Simulation summary

We ran PBEsol on HfSeTe in F-43m, no. 216 and found that its lowest zone-center optical phonon frequency (negative if imaginary) is 49.45 cm⁻¹, its mean linear thermal expansivity at 300 K is 12.26 ppm/K, its average Grüneisen parameter at 300 K is 0.919, its molar heat capacity at constant pressure and 300 K is 73.17 J/(mol K) and its absolute entropy at 298.15 K is 124.53 J/(mol K).